{"compound": "monoclinic Ba1 Ga2 La2 Ni4", "space_group": "C2/m, #12", "method": "DFT (r2SCAN)", "density of states at the Fermi level [per eV per atom]": 0.69}
{"compound": "Sr2InNbO6", "space_group": "P21/c", "system": "interstitial H", "method": "r²SCAN with HSE06 band edges", "remark": "further charges may be stable", "transition level ε(−1/+1) measured from the VBM [eV]": 4.20, "transition level ε(−1/+1) measured down from the CBM [eV]": 1.07}
{"compound": "orthorhombic Co3 Pd1", "space_group": "Pmmn, #59", "method": "HSEsol", "density of states N(E) averaged over approximately E_F ± 0.2 eV [states/eV per atom]": 0.296, "near-E_F spin polarization [%]": -40.49, "largest atomic spin magnetic moment [Bohr magnetons]": 2.217}
{"compound": "CaNiRh2C", "space_group": "P4/mmm", "method": "DFT (r2SCAN)", "remark": "metallic, and in good metals electrons carry most of the heat", "ratio of bulk modulus to shear modulus": 2.37, "longitudinal elastic wave velocity (v_l) [km s⁻¹]": 5.98, "shear-wave speed c_s [km s⁻¹]": 3.11, "mean acoustic wave velocity [km s⁻¹]": 3.48, "Debye temperature θ_D [K]": 437, "theoretical minimum κ_L [W m⁻¹ K⁻¹]": 1.2}